Compound; Symmetry; Theory; Remark; Result
SnZrBa2O6; Fm-3m; r2SCAN meta-GGA; without LO-TO splitting; ω_max(Γ) 778 cm^-1
Zn2NiY2; C2/m; r2SCAN meta-GGA; -; "NN Ni–Zn separation 2.43 angstrom; NN Y–Ni separation 2.83 angstrom"
TiLi2K2Se4; C222; B3LYP; -; calculated energy band gap 3.08 eV
W2MoTe2Se4; P3m1; r2SCAN+rVV10 shifted to the HSE06 gap; -; "n_∞ 3.63; electronic dielectric constant 13.2; optical constant n at 589 nm 4.33; Δn (long-wavelength limit) 0.796; refractive-index anisotropy at 589 nm 1.265; direct absorption onset at α = 1 μm⁻¹ 1.49 eV"